DFT results

Rb3Br2Cl [Cmcm] / r2SCAN / E_form -2.10 eV per atom
MgVPd6 [P4/mmm] / r2SCAN / 3d-projected local density of states at the Fermi level per eV per vanadium atom 0.95 / 4d-projected local density of states at the Fermi level per eV per palladium atom 0.60
YGe3 [I4/mmm], on the lattice of YSi3 / SCAN (remark: doubtful) / density of states within about 0.4 eV of the Fermi energy 0.383 states/eV per atom
CsNa3Pb4Cl12 [Im-3, cubic] / r²SCAN+rVV10 / mean atoms-in-molecules (AIM) charge on Cs 0.88 e / mean atoms-in-molecules (AIM) charge on Na 0.90 e / mean atoms-in-molecules (AIM) charge on Pb 1.34 e / mean atoms-in-molecules (AIM) charge on Cl -0.74 e